DFT results

compound, symmetry, functional, remark, result
FrI2F, "P4/mmm, No. 123", r²SCAN shifted to the HSE06 gap with spin–orbit coupling, -, "refractive index in the long-wavelength limit 2.01; high-frequency relative permittivity 4.04; n(589 nm) 2.16; Δn(λ → ∞) 0.811; refractive-index anisotropy at 589 nm 1.105; E_onset (direct absorption, α = 1/μm) 2.51 eV"
Ti3SnO8, "P2, No. 3", DFT-r2SCAN, -, "index of refraction for b-polarized light 2.315; refractive index n for polarisation along θ = 14° from z, φ = 0° from x 2.470; refractive index n for polarisation along θ = 76° from z, φ = 180° from x 2.485"
LaAuSb, "P3m1, No. 156", DFT-HSE06, -, bulk modulus B 74 GPa
Sm2TbYN4, "P2/m, No. 10", DFT-r2SCAN, 4f levels left out, E above hull 7 meV atom⁻¹; theoretical density 8.11 g/cc
Cu3ScAl2Se6, "C2, No. 5", r²SCAN+D3(BJ)-ATM, -, mean atomic volume 22.2 Å³/atom
C5H7N9, "Pc, No. 7", r²SCAN+rVV10, -, average C Bader charge 1.00 e; average H Bader charge 0.48 e; average N Bader charge -0.93 e
Ti2Ru3Sb2, R3m, PET-MAD-S 1.6 (machine-learned potential), -, C44 78.79 GPa; VRH Poisson's ratio 0.293; longitudinal wave speed c_L in a polycrystal 5.556 km/s; v_t (polycrystal) 3.008 km/s; θ_D^el 390.6 K
TiTa5Nb6, "Immm, No. 71", DFT-r2SCAN, -, DOS at E_F with SOC 1.48 per eV per atom; cohesive energy including spin-orbit coupling 6.68 eV/atom